crystal, symmetry, functional, total magnetic moment per atom [μB per atom]
Sr2NpO4, "Pbam, No. 55", r²SCAN, 0.43